Computed values

r²SCAN predicts that the tantalum niobium boride TaNb₄B₆ (space group Cmmm) has an electrons per atom (filled shells, Ta 5d) of 3.9, a band centre from the Fermi level (filled shells, Ta 5d) of -4.59 eV, an electrons per atom (filled shells, Nb 4d) of 4.1, a band centre from the Fermi level (filled shells, Nb 4d) of -3.30 eV, an electrons per atom (filled shells, B 2p) of 2.5 and a band centre from the Fermi level (filled shells, B 2p) of -5.12 eV.
r2SCAN+U gives the calcium iron tin oxide CaFeSn₂O₆ (space group P4₂/nmc) (at a temperature of 300 K) a lattice thermal conductivity of 4.6 W/(m K), an isotopically pure lattice thermal conductivity of 4.7 W/(m K), a lattice thermal conductivity in 100 nm grains of 3.3 W/(m K), a lattice thermal diffusivity of 1.7 mm²/s, an isochoric heat capacity of 2.75 MJ/(m³ K) and a heat capacity weighted anharmonic linewidth percent of frequency of 2.4.
r2SCAN and r2SCAN+rVV10 gives the strontium tin selenide Sr₃SnSe₄ (space group Pmm2) (remark: signs depend on the cell's orientation) an electrons' part of the Pockels coefficient (r51) of 18.2 pm/V, an electrons' part of the Pockels coefficient (r13) of 16.4 pm/V, an electrons' part of the Pockels coefficient (r33) of 4.16 pm/V, an electrons' part of the Pockels coefficient (r42) of 0.42 pm/V and an electrons' part of the Pockels coefficient (r23) of 0.53 pm/V.
r2SCAN + spin-orbit coupling gives Cu2TiTe3 (space group C2/m) (remark: The undoped crystal's own electrons and holes change the coefficient by 10 μV/K or more up to 10²⁰ per cm³ at 300 K, up to 10²⁰ at 600 K and up to 10²⁰ at 900 K, and the second set's often at heavier doping and lower temperature too. Those values hang on the overlap, and on giving electrons and holes the same relaxation time. r2SCAN can close a real gap) a undoped Seebeck coefficient (best conducting, 300 K) of 22 μV/K, a undoped Seebeck coefficient (best conducting, 900 K) of 11 μV/K, a undoped Seebeck coefficient (second, 300 K) of 51 μV/K, a undoped Seebeck coefficient (second, 600 K) of 78 μV/K and a undoped Seebeck coefficient (second, 900 K) of 75 μV/K.
r²SCAN predicts that CaNdYBeO₅ (space group Pna2₁) has an electronic permittivity by r2SCAN of 4.15.
r²SCAN gives Ni₉InSn₂ intermetallic (space group P6̄m2) a density of states within about 0.4 eV of the Fermi level of 1.042 states/eV per atom, a spin polarisation near the Fermi level of -52.88 % and a largest spin moment on one atom of 0.823 μB.
GGA-PBEsol gives CuGaC4N4 (space group P-43m) a mean electron mass of 2.31 electron masses.
HSE predicts that the copper aluminum sulfide Cu₂AlS₃ (space group Cc) has a largest atomic moment of 0.29 μB and a magnetisation of 0.10 T.
r²SCAN predicts that strontium metavanadate (SrV₂O₆) (space group Pnma) (remark: without LO-TO splitting) has a top optical phonon of 1057 cm⁻¹.
r2SCAN+U+rVV10 predicts that the lithium strontium manganese chloride LiSrMnCl₆ (space group C2) has an electron mass (at 14° from [101]) of 2.8 m_e, an electron mass (along b) of 5.1 m_e and an electron mass (at 10° from [10−1]) of 18 m_e.
PBE0 predicts that O-site N paired with a vacant In site in IGZO (InGaZnO₄) (space group P2/m) (modeled as an ordered alloy) (remark: N_O–v_In(+2) may not be converged) has a transition level above valence band (+2/+1) of 2.59 eV.
HSE gives CaSn(SO₄)₃ (space group R3c) a calculated band gap of 4.7 eV.
r²SCAN gives Pd₃PtBi₂ intermetallic (space group Immm) an elastic constant (C11) of 147 GPa, an elastic constant (C12) of 102 GPa, an elastic constant (C13) of 109 GPa, an elastic constant (C22) of 143 GPa, an elastic constant (C23) of 109 GPa and an elastic constant (C33) of 171 GPa.
r²SCAN predicts that Ge₂Si₃ (space group Imma) (-2% isotropic strain within the (010) plane) has a volume of 20 Å³ per atom.
HSE gives V2GaC (space group P63/mmc) a volume of 12 Å³ per atom.
r²SCAN gives TiRuPtZn intermetallic (space group F4̄3m) a unscreened plasma energy of free electrons of 1.99 eV, a lowest plasmon of 14.72 eV, a sunlight absorbed by an opaque piece of 44 %, a daylight through a 10 nm film of 20 % and a mean interband ε2 from 800 to 2500 nm of 38.